First-principles data

formula & space group & functional & result \\
\hline
Li2CdSiSeS2Te & P1 & DFT (r2SCAN) & unit cell volume (Z = 1) 188.5 Å³ \\
In3AlP4 & Pmm2 & DFT (PBEsol) & unit cell volume (8 atoms) 192.1 Å³ \\
Lu2O3 & P-4m2 & DFT (r2SCAN) & unit cell volume 73.20 Å³; number of formula units Z 1; volume per atom 14.64 Å³ \\
In8Ag16B8SeS31 & P1 & DFT (r2SCAN) & unit cell volume (64 atoms) 1300 Å³ \\
Mg2ZnBN3 & I4/mmm & DFT-LDA & unit cell volume (Z = 4) 286.3 Å³ \\
Au2Ga2Sb & P63/mmc & DFT (r2SCAN) & unit cell volume 209.9 Å³; number of formula units Z 2 \\
zinc blende BeSe & - & r2SCAN+D4 & unit cell volume (Z = 4) 136.2 Å³ \\
SnBa2SbO6 & P4/mmm & r2SCAN+rVV10 & unit cell volume 145.3 Å³; number of atoms in the cell 10; volume per atom 14.53 Å³ \\
In2B4N5As & Cm & rVV10 & unit cell volume (24 atoms) 360.0 Å³ \\
Cd6S5Te & P3m1 & DFT (PBE) & unit cell volume (Z = 1) 337.1 Å³ \\
Na2TiB2O6 & R-3 & DFT (r2SCAN) & unit cell volume (hexagonal axes, 33 atoms) 337.9 Å³ \\
Au & - & PET-MAD-S 1.6 (machine-learned potential) & unit cell volume (4 atoms) 71.27 Å³ \\
In2Al3AsSb4 & Cm & DFT (r2SCAN) & unit cell volume (20 atoms) 603.8 Å³ \\
TiZrPb2O6 & P4/mmm & DFT (PBE) & unit cell volume (10 atoms) 135.2 Å³ \\
Hf2AgCuK2Se6 & Amm2 & DFT (PBEsol) & unit cell volume 573.2 Å³; number of atoms in the cell 24 \\
Al2In2Ba & I4/mmm & r2SCAN+rVV10 & unit cell volume 262.6 Å³; number of formula units Z 2; volume per atom 26.26 Å³ \\